DFT-r2SCAN gives GaAuSc in P-6m2 a hull distance of 0.0 meV atom⁻¹, an energy of cohesion of 4.23 eV/atom, a N(E<sub>F</sub>) of 0.30 per eV per atom, an unrenormalized Sommerfeld coefficient γ<sub>0</sub> of 2.13 mJ/(mol K²), a crystallographic density D<sub>x</sub> of 9.42 g/cm3 and a ΔE<sub>f</sub> with SOC of -0.832 eV/atom. r²SCAN+U predicts that double perovskite WNiHoNaO<sub>6</sub> has a S<sub>vib</sub>(50 K) of 12 J/(mol K), a S<sub>vib</sub>(100 K) of 50 J/(mol K), a S<sub>vib</sub>(200 K) of 132 J/(mol K), a S<sub>vib</sub>(298 K) of 202 J/(mol K), a S<sub>vib</sub>(600 K) of 353 J/(mol K) and a S<sub>vib</sub>(1000 K) of 475 J/(mol K).